DFT results

Formula, Space group, Method, Result
SnSeS, #10, r²SCAN+rVV10, volume of the unit cell 150.5 Å³; number of formula units Z 2
LaY5P6, #12, PET-MAD-S 1.6 (machine-learned potential), cell volume (Z = 2) 571.0 Å³